DFT results

CsSb(CO$_{3}$)F$_{2}$ (No. 2) by at 0 K, the Pockels tensor → largest component of the clamped Pockels tensor 0.00 pm/V, maximum clamped n³r/ε (ε along the applied field) 0.00 pm/V, constant-strain EO figure of merit n³r in the most favorable direction 0.0 pm/V
Th3RhIr2Sn3 (P-6m2) by DFT-r2SCAN → ρ$_{calc}$ 12.13 g/cc, energy above the lowest-energy combination of other phases 184 meV per atom, E$_{coh}$ per atom 6.02 eV atom⁻¹, N(E$_{F}$) 0.51 per eV per atom
Hf$_{2}$SeS (No. 44) by DFT-PBEsol → formation energy per atom -1.45 eV atom⁻¹
ZrTiO$_{4}$ (No. 18) by DFT-r2SCAN → atomic volume 11.4 Å^3/atom
zinc-blende GaAs (F-43m) by PBEsol, Reuss's bound at 300 K → B$_{R}$ (300 K, PBEsol) 67.5 GPa; vs observed: bulk modulus 75.3 GPa (298 K, adiabatic)
Nb$_{2}$Pd (No. 139) by DFT-r2SCAN → integrated solar absorptance A$_{sol}$ of an optically flat surface 34 %, plasmonic quality factor −ε$_{1}$/ε$_{2}$ at 633 nm 0.14, reflectance at 633 nm 63 %, light transmittance τ$_{v}$ of a layer of thickness 10 nm under daylight illumination 16 %, reflectance contrast between polarisations at 633 nm 5 points, avg. imaginary dielectric constant from band-to-band transitions (800–2500 nm) 59.2
Mg$_{2}$ZnTe$_{3}$ (No. 119) by DFT-PBEsol → single-crystal elastic constant C13 34.18 GPa, single-crystal elastic constant C33 54.43 GPa, single-crystal elastic constant C44 18.57 GPa, Hill-averaged Poisson ratio 0.341, polycrystalline P-wave velocity 3.697 km s⁻¹, polycrystalline transverse sound velocity 1.818 km s⁻¹
In$_{3}$GaP$_{2}$As$_{2}$ (No. 8), (010) slab, 4.2 Å film by HSE06@PBE → calculated E$_{g}$ (direct) 2.452 eV
trigonal CsFeMo₂O₈ (P3̄) by r2SCAN+U → net magnetization 0.00 μ_B/atom
KSnO$_{2}$F (No. 123) by DFT-r2SCAN → net magnetization 0.00 μ_B/atom
B1 LiCl, +2.4% biaxial strain in the (001) plane by DFT-PBE → calculated E$_{g}$ (direct) 6.077 eV; vs observed: unstrained LiCl (NaCl structure, Fm-3m): band gap 9.4 eV
3C-SiC (No. 216), at 9 GPa by HSE06@PBE → calculated E$_{g}$ 2.26 eV; vs observed: SiC (3C, F-43m) at ambient pressure: band gap 2.39 eV (298 K)